Calculations on Os2Al3 (I4/mmm) with the bands' velocities (r²SCAN, with PBEsol's spin-orbit correction) yield a plasma energy ħω_p (r2SCAN) of 3.80 eV.